Computed values

SevenNet-l3i5 (machine-learned potential) predicts that HfSi5N8 (Pm) has a volume of the unit cell (Z = 1) of 163.4 Å³. r²SCAN gives Cu6ScY5 (Immm) a conventional cell volume (Z = 2) of 482.6 Å³.